amorphous Al70Nb24La6 oxide was studied in r2SCAN+rVV10 (remark: a learned potential made the glass; this method failed its lab check; its conductivities tend to be low), where its AF thermal conductivity at 600 K equals 1.28 W/(m K). Within r2SCAN+rVV10, amorphous Al71B29 oxide (remark: a learned potential made the glass; this method failed its lab check; its conductivities tend to be low) is found to have an AF thermal conductivity at 600 K of 1.53 W/(m K).